When Zr3Pt4Sb4 [I-42m] is calculated with r2SCAN, the elastic constant (C11) is 183 GPa, the elastic constant (C12) is 95.4 GPa, the elastic constant (C13) is 93.5 GPa, the elastic constant (C33) is 180 GPa, the elastic constant (C44) is 57.9 GPa and the elastic constant (C66) is 65.0 GPa.